Crystal; Symmetry; Method; Electronic specific heat coefficient γ calculated with r2SCAN [mJ/(mol K²)]
Zr4BN2; #63; r²SCAN with the coupling to phonons; 6.29